[HSE] yttrium zirconium nitride (YZr2N3) [P-3m1, No. 164], Hf(Zr) defect, substitution level 1/8: density of states N(E) averaged over approximately E_F ± 0.4 eV = 0.238 states/eV per atom
[r²SCAN+U] PbCu3TeO7 [Pnma, No. 62]: maximum sphere-projected spin moment = 0.69 μB, average spin splitting within 1 eV below the valence band maximum = 0.015 eV, average spin splitting within 1 eV above the conduction band minimum = 0.005 eV, ΔE (lowest non-altermagnetic order minus lowest altermagnetic order) = 0.3 meV per magnetic atom